{"formula": "tetragonal CeYZn2As2O2", "sg": "P4mm, no. 99", "xc": "r²SCAN", "cohesive energy [eV/atom]": 4.82, "density [g/cm³]": 6.31}
{"formula": "monoclinic CsCeP2S6", "sg": "P21/c, no. 14", "xc": "r2SCAN+rVV10", "cohesive energy [eV/atom]": 4.25, "density [g/cm³]": 3.38}
{"formula": "monoclinic Na5AmO6", "sg": "C2/m, no. 12", "xc": "r²SCAN", "cohesive energy [eV/atom]": 3.95, "density [g/cm³]": 4.98, "formation energy with spin-orbit coupling [eV/atom]": -1.999}
{"formula": "hexagonal Ba2CuZn", "sg": "P63/mmc, no. 194", "xc": "r2SCAN+rVV10", "cohesive energy [eV/atom]": 2.66, "density [g/cm³]": 4.54}